{"formula": "Si-XII", "xc": "GFN1-xTB (tight binding)", "volume of the conventional unit cell (hexagonal axes) [Å³]": 477.2, "number of atoms in the cell": 24}
{"formula": "CaPdRhGe2", "sg": "I-4m2, No. 119", "xc": "LAK", "cell volume (10 atoms) [Å³]": 189.8}